Calculations on LuNaO2 (I41/amd, tetragonal) with r²SCAN yield a unit-cell volume (16 atoms) of 203.2 Å³.
Calculations on CoFeNaAs2 (P21/m, monoclinic) with GGA-PBE yield a unit-cell volume of 186.9 Å³ and a number of atoms in the cell of 10.
Calculations on CdZn2Se3 (P63mc) with Stillinger-Weber (force field) yield a unit-cell volume (12 atoms) of 291.6 Å³.
With GGA-PBEsol, we obtain for MnYF6 (Fm-3m, cubic) a unit-cell volume (Z = 4) of 543.0 Å³.